Simulation summary

- ScCmO3 (space group Pnma): r2SCAN unit-cell volume (20 atoms) 256.8 Å³